DFT results

1. Hf₂TaW₂C₅ [I4/mmm, #139]: r2SCAN meta-GGA B_0 312 GPa
2. Ba2PbTiO6 [Fm-3m]: HSE06 with spin-orbit coupling HSE06 direct–fundamental gap difference including SOC 0.06 eV, decrease in the HSE06 bandgap on including SOC -0.02 eV
3. K₃LuV₂O₈ [P-3m1, #164]: DFT (PBE) crystal density 3.71 g cm⁻³, E_hull (compound itself excluded from the hull) -31 meV atom⁻¹, cohesive energy 5.62 eV per atom
4. SnBrF [Pnma, #62]: r²SCAN+rVV10 crystal density 4.97 g cm⁻³, E_hull (compound itself excluded from the hull) -2 meV atom⁻¹, cohesive energy 3.60 eV per atom
5. RhPdP3Se [Pc]: r2SCAN meta-GGA volume per atom 16.2 A^3/atom
6. cubic Laves phase HfZn₂: r²SCAN+rVV10 crystal density 10.75 g cm⁻³, E_hull (compound itself excluded from the hull) -49 meV atom⁻¹, cohesive energy 3.65 eV per atom, density of states at the Fermi level 0.44 per eV per atom
7. Sc3AlN [Pm-3m]: DFT (PBEsol) mean density of states in a window of roughly ±0.2 eV centred on E_F 0.435 states/eV per atom
8. Li₂HgPb [Fm-3m, #225]: linear response in r²SCAN electron-phonon coupling constant λ (r2SCAN) 1.00
9. B₃AsSe₃S₃ [Pa-3, #205]: HSE06 hybrid DFT calculated band-gap energy 3.16 eV
10. Ta7Ni16Be6 [Fm-3m]: r2SCAN meta-GGA volume per atom 11.6 A^3/atom
11. CdZnO₂ [P-6m2, #187]: DFT (PBE) crystal density 6.188 g cm⁻³, average nearest-neighbor distance ⟨d_NN⟩ 2.148 Å, length of lattice vector a 3.720 Å, unit cell dimension c 4.698 Å, mean distance d_avg of the 5 nearest atoms from the Cd site 2.228 Å
12. BaSrNH [P21/m]: r²SCAN+rVV10 net spin moment 0.00 μB/atom
13. β-LiSn [I41/amd]: r2SCAN meta-GGA hyperbolic window width ΔE 0.00 eV, chroma 4, L* value 82, CIELAB a* -1, CIE b* -4, minimum principal-axis plasma energy ħω_p,min 4.82 eV
14. PrPt₄B [P6/mmm, #191]: r²SCAN+rVV10 (remark: 4f moments left out) net spin moment 0.00 μB/atom
15. L12 ScAl₃: DFT (PBEsol) length of lattice vector a 4.072 Å, crystal density 3.097 g cm⁻³, average nearest-neighbor distance ⟨d_NN⟩ 2.879 Å, shortest center-to-vertex distance in the Sc coordination polyhedron 2.879 Å, largest Sc–ligand distance in the first coordination shell 2.879 Å [experiment: a = 4.1 Å (Cu3Au type), density = 3.032 g/cm³ (X-ray density)]
16. InCl [Fm-3m]: DFT (PBE) formation energy per atom -0.84 eV per atom [experiment: InCl (cubic, P213): formation enthalpy = -186.2 kJ/mol (298 K)]